Within r²SCAN+U, AgMnO2 in C2/m is found to have an E_hull of 0.0 meV per atom and a ρ_calc of 6.42 g/cm³.

Within r2SCAN, Cu2ScSn2Y in P3m1 is found to have a C11 of 175 GPa, a C12 of 65.1 GPa, a C13 of 47.1 GPa, a C33 of 135 GPa, a C44 of 68.4 GPa and a C14 of 0.8 GPa.

Within r²SCAN+rVV10 shifted to the HSE06 gap, Ge2HgS2 in R-3m is found to have a RI at 589 nm (polarization ⊥ c) of 4.57 and a RI at 589 nm (along c) of 4.01.

Bi7Mg5SiB15O40 in P1 was studied in HSE06, where its theoretical VBM–CBM gap equals 4.36 eV.

M-type hexaferrite BaFe12O19 was studied in r²SCAN+U, where its ΔE_f equals -1.81 eV/atom.

Within r2SCAN, BaPt2SnSb in P21/m is found to have an average Bader volume of Ba of 25.2 Å^3, an average Bader volume of Pt of 26.0 Å^3, an average Bader volume of Sn of 21.5 Å^3 and an average Bader volume of Sb of 23.2 Å^3.

Within r²SCAN+rVV10, BCsNa2Se3 in Pmmn is found to have an E_hull of 6 meV per atom, an E_coh of 3.50 eV/atom and a ρ_calc of 3.60 g/cm³.

Within PBEsol, Co4MoRhRuTa in Amm2 (+3% uniaxial strain along [100], other dimensions held) is found to have a D(E) averaged from about 0.2 eV below to about 0.2 eV above E_F of 0.844 states/eV per atom, a strain energy of 17.66 meV per atom and a longitudinal stress in uniaxial tension (+) or compression (−) of 14.79 GPa.

Within r2SCAN, IrMoTi2 in P4/mmm is found to have a L* value of 82, an a* (CIELAB colour) of 1, a CIELAB b* of 3 and a metric chroma C*_ab of 3.

Within r2SCAN, Ga11Hf3ZnZr in P4mm is found to have an ε″ (interband, 0.5 eV) of 30, an ε″ (interband, 0.75 eV) of 25, an ε″ (interband, 1 eV) of 28, an ε″ (interband, 1.25 eV) of 31, an ε″ (interband, 1.5 eV) of 30 and an ε″ (interband, 2 eV) of 36.

Na3AgPu2Se6 in C2/m was studied in r²SCAN+rVV10, where its modulus of the Pu atomic spin moment with SO coupling equals 4.02 Bohr magnetons.

Within r²SCAN+rVV10, Br6GaInRb2 in Fm-3m is found to have an E_hull of 76 meV per atom, an E_coh of 2.94 eV/atom and a ρ_calc of 4.08 g/cm³.